| Formula | Symmetry | System | Functional | Remark | Result |
|---|---|---|---|---|---|
| RbPd₂F₅ | Imma, no. 74 | - | DFT (r2SCAN) | - | B/G 2.79; vl 3.34 km s⁻¹; transverse speed of sound 1.65 km s⁻¹; average sound velocity 1.85 km s⁻¹; θD 217 K; glass limit of κ_lat 0.58 W/(m·K) |
| CdCl2-type cobaltous chloride | R3̄m, no. 166 | 300 K | r²SCAN+U+rVV10 | - | cubic force at classical thermal amplitudes (% of harmonic) 20; percentage contribution of four-phonon processes to the scattering of heat-carrying phonons 7; coherence contribution to lattice thermal conductivity in percent 2 |
| Cu₂Mg₂CdTe₄ | P3̄m1, no. 164 | - | hybrid DFT (HSE06) | - | calculated E_gap 0.5 eV |
| amorphous Ga₂O₃-ZnO-GeO₂ (molar ratio 29.9:49.4:20.8) | - | - | r²SCAN+rVV10 | a learned potential made the glass | mass density 5.191 g/cc; Young's modulus E 86.951 GPa; average cation CN 4.441; avg. bond length 1.910 Å; formation energy E_f -1.818 eV per atom |